DFT results

Task: estimate the r2SCAN+U result for monoclinic NaAg₃Bi₂Ni₄V₆O₂₄ (C2/c) (remark: the magnetic order is undecided).
Answer: net magnetic moment 0.00 μB/formula unit

Q: What does r2SCAN+rVV10 give for hexagonal LiMg₂RuH₇ (P6₃/mmc)?
A: The net magnetic moment is 0.00 μB/formula unit.

Task: estimate the r2SCAN result for orthorhombic BaAu₅Ga₃ (Cmcm).
Answer: net magnetic moment 0.00 μB/formula unit

Q: What does r2SCAN give for cubic LiHf₃Al₂ (Fd3̄m)?
A: The net magnetic moment is 0.00 μB/formula unit.

Task: estimate the rev-vdW-DF2 result for CrMnCl3Br3 (R3) (remark: another spin order may be lower).
Answer: net magnetic moment 1.00 μB/formula unit

Task: estimate the SCAN result for ZrTiCoSi2 (I-4m2) (remark: another spin order may be lower).
Answer: net magnetic moment 1.69 μB/formula unit

Task: estimate the PBE+U result for monoclinic Sr₈VGe₂O₁₄ (C2) (remark: another spin order may be lower).
Answer: net magnetic moment 1.0 μB/formula unit

Q: What does r2SCAN give for tetragonal Ta₃Ru₄Al (P4/mmm)?
A: The net magnetic moment is 0.00 μB/formula unit.

Task: estimate the r2SCAN result for tetragonal Ti₂₉N₃₀ (P4/m).
Answer: net magnetic moment 0.00 μB/formula unit

Task: estimate the PBEsol result for Co2RhNiP2 (P-62m) (remark: another spin order may be lower).
Answer: net magnetic moment 0.75 μB/formula unit

Q: What does r2SCAN+rVV10 give for tetragonal Cr₃GeN (P4̄2₁m)?
A: The net magnetic moment is 0.00 μB/formula unit.

Q: What does r2SCAN give for tetragonal BeGa₂GeN₄ (I4̄)?
A: The net magnetic moment is 0.00 μB/formula unit.

Q: What does r2SCAN give for orthorhombic Ti₄Ni₂As₃ (Amm2)?
A: The net magnetic moment is 0.00 μB/formula unit.

Q: What does LDA give for La2MnReIn10 (I4/mmm) (remark: another spin order may be lower)?
A: The net magnetic moment is 2.85 μB/formula unit.

Q: What does PBEsol give for rhombohedral SrCoCuZn (R3m)?
A: The net magnetic moment is 0.36 μB/formula unit.

Q: What does PBEsol give for tetragonal Mn₂Fe₃Co₂Ni₃ (P4/mmm) (remark: another spin order may be lower)?
A: The net magnetic moment is 10.21 μB/formula unit.

Q: What does TASK give for tetragonal NaLaVO₄ (P4/nmm) (remark: not the ground state)?
A: The net magnetic moment is 1.00 μB/formula unit.

Q: What does r2SCAN give for cubic Au₂O (Pn3̄m)?
A: The net magnetic moment is 0.00 μB/formula unit.

Q: What does r2SCAN+rVV10 give for C2H8Br3CuNO (P-1)?
A: The net magnetic moment is 0.00 μB/formula unit.

Task: estimate the HSE06 result for monoclinic VO₂ (C2/m).
Answer: net magnetic moment 1.00 μB/formula unit

Q: What does r2SCAN give for tetragonal ThOsSi (P4/nmm)?
A: The net magnetic moment is 0.19 μB/formula unit.

Q: What does PBEsol give for tetragonal CoV₂Si₂ (P4/mbm) (remark: another spin order may be lower)?
A: The net magnetic moment is 1.09 μB/formula unit.

Task: estimate the r2SCAN result for tetragonal Mo₃GeSi₅ (P4̄m2).
Answer: net magnetic moment 0.00 μB/formula unit

Q: What does r2SCAN give for tetragonal Cu₂InBSe₄ (I4̄)?
A: The net magnetic moment is 0.00 μB/formula unit.